crystal, symmetry, functional, result
Sr2TaN3, Cmc2_1, r2SCAN, elastic constant C44 54.9 GPa; elastic constant C55 47.2 GPa; elastic constant C66 19.2 GPa
Sr3SeO6, R-3, r2SCAN, elastic constant C15 -0.1 GPa